## CuLi₂Sn (F4̄3m)
r²SCAN, for its lowest face results
surface energy: 0.66 J m⁻²
work function Φ: 2.79 eV